DFT results

## Zr2TiPd3 (space group Imma)
r2SCAN meta-GGA results
avg. Bader vol. (Zr): 15.0 Å^3
avg. Bader vol. (Ti): 10.1 Å^3
avg. Bader vol. (Pd): 21.5 Å^3

## CuAgSn₄ (space group C2/c)
r2SCAN meta-GGA results
avg. Bader vol. (Cu): 14.5 Å^3
avg. Bader vol. (Ag): 23.3 Å^3
avg. Bader vol. (Sn): 26.3 Å^3